Computed values

formula	symmetry	theory	result
CuAgZnSiS2Te2	C2	SevenNet-0 (machine-learned potential)	conventional cell volume (16 atoms) 387.2 Å³
rubidium nickel palladium fluoride (Rb2NiPdF6)	Fm-3m, cubic	r2SCAN+U	conventional cell volume (40 atoms) 586.0 Å³